Computed values

tetragonal LiAgCdSnSe4 (I-4, no. 82); r2SCAN; crystallographic density Dx 5.08 g/cm³; energy relative to the most stable decomposition products 7 meV/atom; E_coh per atom 3.03 eV/atom
Mg4CdTe5 (P3m1); r2SCAN+rVV10; crystallographic density Dx 4.18 g/cm³; energy relative to the most stable decomposition products 1 meV/atom; E_coh per atom 3.04 eV/atom
CeAuAl4Ge2 (R-3m); r2SCAN; crystallographic density Dx 5.97 g/cm³; energy relative to the most stable decomposition products -18 meV/atom; E_coh per atom 4.21 eV/atom; total DOS at the Fermi energy 0.60 per eV per atom
melt-quenched amorphous Si-B-P-O (cation ratio Si:B:P = 52:29:19); r2SCAN+rVV10 (remark: a learned potential made the glass); dens. 2.250 g/cm³; E-modulus 55.759 GPa; avg. CN of cations 3.771; average bond length 1.546 Å; ΔEf -2.698 eV/atom
rhombohedral Zr4CN3 (R-3m, no. 166); r2SCAN; crystallographic density Dx 7.05 g/cm³; energy relative to the most stable decomposition products 14 meV/atom; E_coh per atom 7.31 eV/atom; total DOS at the Fermi energy 0.29 per eV per atom
tetragonal Mn2Ga3 (P4/m, no. 83); r2SCAN; crystallographic density Dx 7.35 g/cm³; energy relative to the most stable decomposition products 28 meV/atom; E_coh per atom 3.17 eV/atom; total DOS at the Fermi energy 0.30 per eV per atom
K2Co3V2O8(OH)2 (C2/m); r2SCAN+U; crystallographic density Dx 3.76 g/cm³; energy relative to the most stable decomposition products -19 meV/atom
melt-quenched amorphous Zr-doped In2O3 (5 cation % Zr); r2SCAN+rVV10 (remark: a learned potential made the glass); dens. 6.866 g/cm³; E-modulus 116.430 GPa; avg. CN of cations 5.720; average bond length 2.165 Å; ΔEf -1.895 eV/atom
amorphous Mo72Al28; r2SCAN (remark: a learned potential made the glass); dens. 8.087 g/cm³; mean coordination number 12.627; average bond length 2.841 Å; ΔEf 0.091 eV/atom
hexagonal WOs7 (P-6m2, no. 187); r2SCAN; crystallographic density Dx 22.10 g/cm³; energy relative to the most stable decomposition products -3 meV/atom; E_coh per atom 8.14 eV/atom; total DOS at the Fermi energy 0.63 per eV per atom
β-magnesium molybdate; r2SCAN+rVV10; crystallographic density Dx 3.85 g/cm³; energy relative to the most stable decomposition products 18 meV/atom; E_coh per atom 5.71 eV/atom
orthorhombic FrCsRhF5 (Pmmm, no. 47); r2SCAN; crystallographic density Dx 5.107 g/cm³; average nearest-neighbor distance ⟨dNN⟩ 2.273 Å; cell parameter a 4.050 Å; b 6.576 Å; unit-cell edge length c 6.762 Å; mean Fr–neighbor distance (10 nearest neighbors) 3.208 Å